Simulation summary

When Al3PAs2 [Imm2] is calculated with r2SCAN meta-GGA, the conventional cell volume (12 atoms) is 264.8 Å³ and the volume per atom is 22.07 Å³.